First-principles data

crystal, symmetry, method, result
potassium hypomanganate, No. 121, r2SCAN+U, volume of the conventional unit cell (16 atoms) 292.2 Å³
InGaBAs3, P3m1, DFT (PBE), unit-cell volume (6 atoms) 133.3 Å³
B2 uranium antimonide, -, DFT (PBEsol), cell volume V (Z = 1) 49.25 Å³
CuPt-ordered GaInP₂, -, GFN1-xTB (tight binding), "conventional cell volume (hexagonal axes, 12 atoms) 289.4 Å³"
YAgTe2, P-421m, BEEF-vdW, unit cell volume (Z = 2) 244.8 Å³
1T-platinum disulfide, -, DFT-LDA, conventional cell volume 49.75 Å³; number of atoms in the cell 3; volume per atom 16.58 Å³
TlAu3O6, C2/m, rVV10, unit cell volume (20 atoms) 298.4 Å³
titanium rhodium arsenide (TiRhAs), No. 216, DFT-LDA, unit cell volume 193.9 Å³; number of formula units Z 4; volume per atom 16.16 Å³
Ti₂MnFe₃ intermetallic, No. 194, r2SCAN meta-GGA, unit-cell volume 162.2 Å³; number of atoms in the cell 12
uranium rhodium germanium, No. 189, r2SCAN meta-GGA, cell volume V 170.0 Å³; number of atoms in the cell 9; volume per atom 18.89 Å³
ruthenium iron silicide (RuFeSi₄), No. 166, PET-OMat-S (machine-learned potential), "unit cell volume (hexagonal axes, 18 atoms) 254.1 Å³"
CrHf₂CN₂, No. 107, DFT (PBEsol), unit cell volume (Z = 2) 130.9 Å³
Ag8In3Bi, R3m, DFT (PBEsol), "unit-cell volume (hexagonal axes, Z = 3) 709.7 Å³"
Zn₂Mg₂SeS₃, No. 5, r2SCAN meta-GGA, unit cell volume 350.4 Å³; number of formula units Z 2
indium gallium aluminum phosphide (In₃GaAlP₅), No. 8, r2SCAN+SOC, unit cell volume (20 atoms) 468.8 Å³; volume per atom 23.44 Å³
ruthenium copper silicide (RuCu₃Si₃), No. 11, r2SCAN meta-GGA, unit cell volume 370.2 Å³; number of atoms in the cell 28
rubidium potassium zinc fluoride (RbKZn₂F₆), No. 225, DFT (PBE), unit cell volume 577.0 Å³; number of formula units Z 4
yttrium oxide, No. 60, PET-OMat-S+D3(BJ) (machine-learned potential), unit cell volume (20 atoms) 280.7 Å³
sodium copper sulfide (NaCuS), No. 187, DFT-LDA, unit cell volume 51.03 Å³; number of formula units Z 1
LN-type zinc metatitanate, -, r2SCAN meta-GGA, unit cell volume (hexagonal axes) 307.5 Å³; number of formula units Z 6
SnNbS₂Se₂, No. 10, PBE+D3(BJ), unit-cell volume (6 atoms) 135.3 Å³
Ir2CuSn, Fm-3m, PET-OMat-S (machine-learned potential), volume of the conventional unit cell 243.8 Å³; number of atoms in the cell 16; volume per atom 15.24 Å³
cesium potassium calcium arsenide (CsKCa₂As₂), No. 47, PET-MAD-S 1.6 (machine-learned potential), volume of the unit cell 230.1 Å³; number of atoms in the cell 6; volume per atom 38.34 Å³
Al4AsSb3, Pmm2, OFR2, unit-cell volume 219.1 Å³; number of formula units Z 1